Within r2SCAN+rVV10 with HSE06 band edges, Zn$_{2}$SnO$_{4}$(101) [Imma] [spinel (111)] grown on InGaN$_{2}$(100) [Pmc2$_{1}$] [wurtzite (11-20)] is found to have a valence band discontinuity ΔE$_{v}$ (positive if higher in Zn$_{2}$SnO$_{4}$) of -1.50 eV and a conduction band discontinuity ΔE$_{c}$ (positive if higher in Zn$_{2}$SnO$_{4}$) of -0.28 eV.